Compound	Symmetry	Functional	Result
ordered CuSn$_{0.5}$Ge$_{0.5}$P$_{2}$	I$\bar{4}$, tetragonal	r²SCAN	cell volume (16 atoms) 316.2 Å³
Ba$_{2}$NiPtO$_{6}$	P2$_{1}$/m, monoclinic	r2SCAN+U	unit-cell volume (Z = 2) 288.4 Å³; volume per atom 14.42 Å³
Li$_{3}$PO$_{4}$	P6$_{3}$mc, hexagonal	r²SCAN	conventional cell volume 153.3 Å³; number of formula units Z 2
CaSnZnCdO4	Pm	HSE06	conventional cell volume 131.8 Å³; number of atoms in the cell 8
MgCo$_{6}$Ge$_{6}$	P6/mmm, hexagonal	PBEsol	cell volume (13 atoms) 164.6 Å³
GaB$_{3}$As$_{3}$Sb	P3m1, trigonal	PBEsol	unit cell volume 133.6 Å³; number of formula units Z 1
Rb2TeCl4Br2	I4/mmm	optB88-vdW	cell volume 567.6 Å³; number of formula units Z 2; volume per atom 31.53 Å³
ordered Mg$_{0.2}$Cd$_{0.8}$Te$_{0.6}$S$_{0.4}$	Cm, monoclinic	r²SCAN	cell volume 611.2 Å³; number of atoms in the cell 20; volume per atom 30.56 Å³